Calculated properties

RPA run on calcium tungsten oxide Ca₃WO₆ (P2₁/c), based on the r2SCAN crystal structure finished: cohesive energy = 5.79 eV atom⁻¹
DFT-r2SCAN run on rhombohedral Sb₂Te₃ (R3̄m) finished: cohesive energy = 2.50 eV atom⁻¹ [observed: cohesive energy 2.53 eV per atom (heats of formation)]
RPA run on CrB-type ScSi, based on the r2SCAN crystal structure finished: cohesive energy = 4.99 eV atom⁻¹